{"compound": "Ag₂AuSb", "space_group": "#156", "method": "PET-OMat-S (machine-learned potential)", "cell volume (Z = 1) [Å³]": 81.38, "volume per atom [Å³]": 20.34}
{"compound": "NaSiP", "space_group": "R3m", "method": "GGA-PBE", "cell volume (hexagonal axes, Z = 3) [Å³]": 189.5}
{"compound": "LaSAt", "space_group": "#12", "method": "HSE06+D3(BJ)", "cell volume (12 atoms) [Å³]": 412.6}
{"compound": "MoAlN₂", "space_group": "#164", "method": "r²SCAN", "cell volume (4 atoms) [Å³]": 36.74, "volume per atom [Å³]": 9.185}
{"compound": "NbScO₄", "space_group": "#88", "method": "SevenNet-l3i5 (machine-learned potential)", "cell volume [Å³]": 272.7, "number of formula units Z": 4}
{"compound": "YSr₂", "space_group": "#166", "method": "AM05", "cell volume (hexagonal axes) [Å³]": 385.8, "number of formula units Z": 3}
{"compound": "V₂CSn", "space_group": "#166", "method": "SG4", "cell volume (hexagonal axes) [Å³]": 160.2, "number of formula units Z": 3, "volume per atom [Å³]": 13.35}
{"compound": "CuLiGe₂Te₃", "space_group": "#8", "method": "HSE", "cell volume (14 atoms) [Å³]": 344.7}
{"compound": "KNbO3", "space_group": "Pm-3m", "method": "r²SCAN", "cell volume (Z = 1) [Å³]": 63.85}
{"compound": "Mn₂CoFe₃", "space_group": "#123", "method": "GGA-PBEsol", "remark": "doubtful", "cell volume [Å³]": 62.05, "number of formula units Z": 1}
{"compound": "CsRbPb2I6", "space_group": "Pmn21", "method": "GGA-PBEsol", "cell volume [Å³]": 856.2, "number of atoms in the cell": 20}
{"compound": "fluorite-type CoSi2", "space_group": "Fm-3m", "method": "r²SCAN", "cell volume [Å³]": 151.5, "number of atoms in the cell": 12}
{"compound": "CaSrNCl", "space_group": "#160", "method": "r²SCAN", "cell volume (hexagonal axes) [Å³]": 250.9, "number of atoms in the cell": 12, "volume per atom [Å³]": 20.91}
{"compound": "ordered Zr₀.₅Ti₀.₅O₂", "space_group": "#12", "method": "LDA", "cell volume (24 atoms) [Å³]": 299.8}
{"compound": "NiCo₂Ir", "space_group": "#156", "method": "GGA-PBE", "cell volume [Å³]": 97.00, "number of formula units Z": 2}
{"compound": "Cd₄Mg₂S₄TeSe", "space_group": "#8", "method": "PET-OMat-S (machine-learned potential)", "cell volume (24 atoms) [Å³]": 655.5}
{"compound": "LuBaNaCl₆", "space_group": "#146", "method": "GGA-PBE", "cell volume (hexagonal axes) [Å³]": 896.7, "number of atoms in the cell": 27}
{"compound": "Bi₂S₂Te", "space_group": "#160", "method": "HSE06+D3", "cell volume (hexagonal axes) [Å³]": 431.3, "number of formula units Z": 3}
{"compound": "ZrSc₃N₄", "space_group": "#221", "method": "r²SCAN", "cell volume [Å³]": 92.08, "number of atoms in the cell": 8}
{"compound": "SnLi₂Te₂", "space_group": "#164", "method": "r2SCAN+rVV10", "cell volume (5 atoms) [Å³]": 134.0}
{"compound": "In₅AlNi₂Ir₄", "space_group": "#139", "method": "r²SCAN", "cell volume [Å³]": 376.8, "number of atoms in the cell": 24, "volume per atom [Å³]": 15.70}
{"compound": "ZrO₂", "space_group": "#152", "method": "AM05+U", "cell volume [Å³]": 226.6, "number of formula units Z": 3}
{"compound": "CuLuSSe", "space_group": "#109", "method": "PET-MAD-S 1.6 (machine-learned potential)", "cell volume [Å³]": 322.3, "number of atoms in the cell": 16}
{"compound": "RuFeCa₃O₈", "space_group": "#160", "method": "r²SCAN", "cell volume (hexagonal axes) [Å³]": 512.5, "number of formula units Z": 3, "volume per atom [Å³]": 13.14}
{"compound": "SrN₃I", "space_group": "#11", "method": "BEEF-vdW", "cell volume (10 atoms) [Å³]": 220.1}
{"compound": "Zn₂AgBO₄", "space_group": "#121", "method": "r²SCAN", "cell volume [Å³]": 166.1, "number of formula units Z": 2}
{"compound": "fluorite-type ScH₂", "space_group": "#225", "method": "GGA-PBEsol", "cell volume [Å³]": 105.7, "number of atoms in the cell": 12}
{"compound": "SnZrS₃Te", "space_group": "#156", "method": "LDA", "cell volume (6 atoms) [Å³]": 139.5, "volume per atom [Å³]": 23.25}
{"compound": "Rh₄TiAl₃", "space_group": "#123", "method": "PET-OMAD-S (machine-learned potential)", "cell volume (8 atoms) [Å³]": 107.6}
{"compound": "TiAl₂CaN₄", "space_group": "#166", "method": "HSE", "cell volume (hexagonal axes) [Å³]": 265.7, "number of formula units Z": 3}
{"compound": "Zr₂SrBaSe₆", "space_group": "#187", "method": "PET-OMat-S (machine-learned potential)", "cell volume (10 atoms) [Å³]": 284.2, "volume per atom [Å³]": 28.42}
{"compound": "ordered Cd₀.₂₅Zn₀.₇₅Te", "space_group": "#8", "method": "Stillinger-Weber (force field)", "cell volume (16 atoms) [Å³]": 475.0}